Formula	Symmetry	Method	Remark	Result
rhombohedral TiTc3O12	R3, No. 146	DFT-r2SCAN	-	unit cell volume (hexagonal axes, Z = 3) 597.1 Å³
19H-carborundum	P3m1, No. 156	MEAM (force field)	-	unit cell volume 393.4 Å³; number of atoms in the cell 38; volume per atom 10.35 Å³
tetragonal SmNiRuGe2	I-4m2, No. 119	HSE12	doubtful: the run may have ended in a false, metastable or unconverged electronic or spin state	unit cell volume (Z = 2) 178.9 Å³
tetragonal Be2GeSiN4	I-4, No. 82	DFT-r2SCAN	-	unit cell volume 140.5 Å³; number of atoms in the cell 16